DFT results

According to r2SCAN meta-GGA, PaSc3Ru3 in I4mm has a unit cell volume (14 atoms) of 264.9 Å³ and a volume per atom of 18.92 Å³.
At the DFT (PBE) level, La3LuO6 in No. 156 shows a unit cell volume (Z = 1) of 156.4 Å³.
At the DFT (PBE) level, Rb4Te in No. 221 shows a cell volume of 374.1 Å³ and a number of formula units Z of 1.
According to r2SCAN meta-GGA, YAu in Cmcm has a unit-cell volume (8 atoms) of 190.3 Å³.